First-principles data

[r²SCAN, quasi-harmonic to first order, at constant pressure, with the electrons' part, if any] AlWO4 [C2/m]: r2SCAN isobaric heat capacity at room temperature = 103.8 J/(mol K)
[r²SCAN, quasi-harmonic to first order, at constant pressure] chalcopyrite AgInS2 [I-42d]: r2SCAN isobaric heat capacity at room temperature = 92.8 J/(mol K)
[r²SCAN, quasi-harmonic to first order, at constant pressure, with the electrons' part, if any] Li4TiGeO6 [Cm]: r2SCAN isobaric heat capacity at room temperature = 218 J/(mol K)
[r²SCAN, quasi-harmonic to first order, at constant pressure, with the electrons' part, if any] La2Ir3Al9 [Cmcm]: r2SCAN isobaric heat capacity at room temperature = 322 J/(mol K)
[r²SCAN, quasi-harmonic to first order, at constant pressure] Mg2C [Fm-3m]: r2SCAN isobaric heat capacity at room temperature = 60.6 J/(mol K)
[r²SCAN, quasi-harmonic to first order, at constant pressure, with the electrons' part, if any] VCoB3 [Cmcm]: r2SCAN isobaric heat capacity at room temperature = 82.0 J/(mol K)
[r²SCAN+rVV10, quasi-harmonic to first order, at constant pressure] NaNbSe2 [P63/mmc]: r2SCAN isobaric heat capacity at room temperature = 94.4 J/(mol K)
[r²SCAN, quasi-harmonic to first order, at constant pressure, with the electrons' part, if any] columbite-type ZnV2O6: r2SCAN isobaric heat capacity at room temperature = 166.5 J/(mol K)
[r²SCAN+rVV10, quasi-harmonic to first order, at constant pressure] CuMgScS3 [R3m]: r2SCAN isobaric heat capacity at room temperature = 138.6 J/(mol K)
[r²SCAN, quasi-harmonic to first order, at constant pressure] AlPaO4 [I41/amd]: r2SCAN isobaric heat capacity at room temperature = 111.0 J/(mol K)
[r²SCAN, quasi-harmonic to first order, at constant pressure, with the electrons' part, if any] Mg2Co5SiB2 [P4/mbm]: r2SCAN isobaric heat capacity at room temperature = 207 J/(mol K)
[r²SCAN, quasi-harmonic to first order, at constant pressure] BeSiO3 [Aem2]: r2SCAN isobaric heat capacity at room temperature = 71.0 J/(mol K)
[r²SCAN, quasi-harmonic to first order, at constant pressure, with the electrons' part, if any] Th2Os3Al9 [Cmcm]: r2SCAN isobaric heat capacity at room temperature = 321 J/(mol K)
[r²SCAN, quasi-harmonic to first order, at constant pressure, with the electrons' part, if any] Na24BeTe7F12 [Amm2]: r2SCAN isobaric heat capacity at room temperature = 1060 J/(mol K)
[r²SCAN, quasi-harmonic to first order, at constant pressure, with the electrons' part, if any] SnP3 [R-3m]: r2SCAN isobaric heat capacity at room temperature = 90.0 J/(mol K)
[r²SCAN, quasi-harmonic to first order, at constant pressure, with the electrons' part, if any] Sn3Si [F-43m]: r2SCAN isobaric heat capacity at room temperature = 94.0 J/(mol K)
[r²SCAN, quasi-harmonic to first order, at constant pressure, with the electrons' part, if any] zinc-blende BeS [F-43m]: r2SCAN isobaric heat capacity at room temperature = 36.6 J/(mol K) [measured: heat capacity = 34 J/(mol K) (298 K)]
[r²SCAN, quasi-harmonic to first order, at constant pressure, with the electrons' part, if any] TbFeC2 [Amm2]: r2SCAN isobaric heat capacity at room temperature = 75.6 J/(mol K)
[r²SCAN, quasi-harmonic to first order, at constant pressure, with the electrons' part, if any] HoPd2Si2 [I4/mmm]: r2SCAN isobaric heat capacity at room temperature = 118.5 J/(mol K)
[r²SCAN, quasi-harmonic to first order, at constant pressure, with the electrons' part, if any] filled skutterudite ThFe4P12: r2SCAN isobaric heat capacity at room temperature = 352 J/(mol K)
[r²SCAN, quasi-harmonic to first order, at constant pressure] Y2S3 [R-3c]: r2SCAN isobaric heat capacity at room temperature = 116.0 J/(mol K)
[r²SCAN, quasi-harmonic to first order, at constant pressure, with the electrons' part, if any] Cs3P7 [P41]: r2SCAN isobaric heat capacity at room temperature = 229 J/(mol K)
[r²SCAN+rVV10, quasi-harmonic to first order, at constant pressure, with the electrons' part, if any] rock-salt NbC [Fm-3m]: r2SCAN isobaric heat capacity at room temperature = 38.2 J/(mol K) [measured: heat capacity = 36.8 J/(mol K) (B1)]
[r²SCAN, quasi-harmonic to first order, at constant pressure, with the electrons' part, if any] NaBaIrH6 [F-43m]: r2SCAN isobaric heat capacity at room temperature = 120.6 J/(mol K)